Computed values

At the r²SCAN+rVV10 level, a (0 1 0)-oriented diyttrium tritelluride surface (space group Immm, #71) shows a specific surface energy of 0.46 J/m^2.
According to DFT (r2SCAN), a (101̄7)-oriented Cu₃H₂ surface (space group R3̄c, #167) has a specific surface energy of 0.05 J/m^2.
At the DFT (r2SCAN) level, a (0 0 1)-oriented Zr₃CuAu₅ surface (space group I4mm, #107) shows a specific surface energy of 1.62 J/m^2.
According to DFT (r2SCAN), a (101̄1)-oriented Ca₂PdGe₃ surface (space group P6/mmm, #191) has a specific surface energy of 0.99 J/m^2.
At the DFT (r2SCAN) level, the (01-11) surface of TiMnAs2 (space group P-3m1) shows a specific surface energy of 1.10 J/m^2.
According to DFT (r2SCAN), the (100) surface of MnB4 (space group Pnnm) (ending in half a plane of Mn over B) has a specific surface energy of 3.13 J/m^2.
At the DFT (PBEsol) level, a (112̄0)-oriented CsCaInBr₆ surface (space group P312, #149) (t_film = 14.4 Å) shows a specific surface energy of 0.14 J/m^2.
At the PET-OMat-S (machine-learned potential) level, a (101̄0)-oriented Sc₂S surface (space group P6₃/mmc, #194) (t_film = 14.8 Å) shows a specific surface energy of 1.14 J/m^2.
According to DFT (r2SCAN), the (11-20) surface of SrInGeH (space group P3m1) has a specific surface energy of 0.78 J/m^2.
According to hybrid DFT (HSE06), a (1 0 0)-oriented SrRuSn₃ surface (space group I4mm, #107) (t_film = 4.8 Å) (remark: doubtful: it includes the strain energy of another functional's geometry) has a specific surface energy of 0.82 J/m^2.
At the DFT (r2SCAN) level, a (1 1 1)-oriented Fe₂Al₉ surface (space group P2₁/c, #14) shows a specific surface energy of 1.31 J/m^2.
According to DFT (r2SCAN), a (1 2 1)-oriented orthorhombic gadolinium nickelate surface (top layer O, then 4 O and Gd) has a specific surface energy of 1.70 J/m^2.
According to r²SCAN+rVV10, a (0001)-oriented rhombohedral diindium trioxide surface has a specific surface energy of 1.57 J/m^2.
According to DFT (r2SCAN), a (0 0 1)-oriented TmPtSi surface (space group Pnma, #62) (top layer PtSi, then Tm) has a specific surface energy of 1.88 J/m^2.
According to DFT (r2SCAN), a (1 0 0)-oriented Mn₈Co₁₃Sb₈ surface (space group I4̄m2, #119) has a specific surface energy of 1.48 J/m^2.
According to r²SCAN+rVV10, a (1 1 1)-oriented Cu₂P surface (space group Fm3̄m, #225) has a specific surface energy of 1.03 J/m^2.
According to DFT (r2SCAN), a (011̄1)-oriented Li₃NdBi₂ surface (space group P3̄m1, #164) (top layer a half layer of Li, then Li and Bi) has a specific surface energy of 0.49 J/m^2.
At the DFT (r2SCAN) level, the (001) surface of CaMg2Rh (space group Pnma) shows a specific surface energy of 0.88 J/m^2.
At the DFT (r2SCAN) level, a (011̄5)-oriented ThSc₂ surface (space group R3̄m, #166) shows a specific surface energy of 1.22 J/m^2.
According to r²SCAN+rVV10, a (0 0 1)-oriented Cs₄Te₂Se₃S surface (space group P1, #1) has a specific surface energy of 0.26 J/m^2.
At the r²SCAN+SOC level, the (100) surface of AgInBi (space group Immm) (8.3 Å film) (remark: doubtful: it includes the strain energy of another functional's geometry) shows a specific surface energy of 0.54 J/m^2.
At the DFT (r2SCAN) level, a (7 1 0)-oriented Zr₅Pt₂In₄ surface (space group Pbam, #55) shows a specific surface energy of 1.61 J/m^2.
According to DFT (r2SCAN), the (101) surface of chalcopyrite GaAlAs2 (space group I-42d) (ending in half a plane of As over Ga, As and Al) has a specific surface energy of 1.05 J/m^2.
According to hybrid DFT (HSE06), a (1 0 0)-oriented TaRu₂Ge surface (space group I4/mmm, #139) (t_film = 10.3 Å) (remark: doubtful: it includes the strain energy of another functional's geometry) has a specific surface energy of 2.62 J/m^2.